DFT results

formula & space group & method & result \\
\hline
CsMnI3 & P63/mmc & MACE-MPA-0 (machine-learned potential) & volume of the unit cell (Z = 2) 428.3 Å³ \\
Sn8AuPd & C222, orthorhombic & MACE-MPA-0 (machine-learned potential) & cell volume 507.9 Å³; number of atoms in the cell 20 \\
MgBa2N2 & I4/mmm, tetragonal & r2SCAN meta-GGA & cell volume V (Z = 2) 237.3 Å³ \\
CaCoAsO4F & C2/c, monoclinic & r2SCAN+U & volume of the unit cell 395.5 Å³; number of atoms in the cell 32 \\
PuLi2NaCl6 & R3, rhombohedral & r2SCAN meta-GGA & unit cell volume (hexagonal axes, 30 atoms) 710.7 Å³ \\
Ti10Si6C & P-31m & DFT (PBEsol) & unit cell volume (Z = 1) 241.1 Å³ \\
InCd & P-6m2, hexagonal & PW91 & cell volume V (2 atoms) 50.61 Å³ \\
gamma-AlTi & P4/mmm, tetragonal & r2SCAN meta-GGA & conventional cell volume 32.12 Å³; number of formula units Z 1 \\
CuAgLa2Si2 & P-6m2, hexagonal & vdW-DF3-opt2 & unit-cell volume (Z = 1) 133.2 Å³ \\
Sc3InGaN5 & R3m & r2SCAN meta-GGA & cell volume V (hexagonal axes, 30 atoms) 336.7 Å³ \\
ZrTi2PtSi4 & Pm & PET-OMat-S (machine-learned potential) & volume of the conventional unit cell 126.7 Å³; number of atoms in the cell 8 \\
Au2MoNb2 & I4/mmm, tetragonal & HSE06 hybrid DFT & unit cell volume 169.6 Å³; number of atoms in the cell 10; volume per atom 16.96 Å³ \\
TcLi2Na3O6 & C2/m, monoclinic & r2SCAN meta-GGA & unit cell volume (Z = 2) 246.7 Å³ \\
Cu2CaBaSi2 & P-3m1, trigonal & HISS & volume of the unit cell 136.8 Å³; number of formula units Z 1 \\
Pb4SrSeS4 & Imm2, orthorhombic & BEEF-vdW & unit cell volume (20 atoms) 570.6 Å³ \\
L21 InNi2Ti & - & DFT (PBEsol) & conventional cell volume (Z = 4) 220.0 Å³; volume per atom 13.75 Å³ \\
InMnTi2 & Cmmm, orthorhombic & r2SCAN meta-GGA & conventional cell volume 127.3 Å³; number of formula units Z 2 \\
Sn2Ni3 & Pnma, orthorhombic & DFT (PBE) & unit cell volume 307.4 Å³; number of atoms in the cell 20 \\
ScInN2 & P3m1 & PET-OMat-S+D3(BJ) (machine-learned potential) & volume of the unit cell 143.5 Å³; number of formula units Z 3; volume per atom 11.96 Å³ \\
NiCu3V4 & Fmm2, orthorhombic & r2SCAN meta-GGA & volume of the unit cell (Z = 4) 387.9 Å³ \\
CuLi6Cl8 & Fm-3m, cubic & MACE-MPA-0 (machine-learned potential) & volume of the conventional unit cell (60 atoms) 1103 Å³; volume per atom 18.38 Å³ \\
SnGe4Pb7 & P3m1 & r2SCAN+SOC & volume of the unit cell 346.8 Å³; number of atoms in the cell 12 \\
FeBaN3 & Pmc21, orthorhombic & mBEEF & unit-cell volume 176.6 Å³; number of atoms in the cell 10 \\
Ti2Te & C2/m, monoclinic & r2SCAN meta-GGA & volume of the unit cell 496.6 Å³; number of formula units Z 8; volume per atom 20.69 Å³ \\